DFT results

According to r²SCAN with HSE06's opening, amorphous SiO2/largely crystalline HfO2 with an oxide layer of 75% La and 25% Ga (remark: a learned potential made the glass) has a calculated slab gap of 5.117 eV.
According to r²SCAN with HSE06's opening, amorphous SiO2/largely crystalline HfO2 with an oxide layer of 50% Tb and 50% W (remark: a learned potential made the glass; 4f levels left out) has a calculated slab gap of 4.065 eV.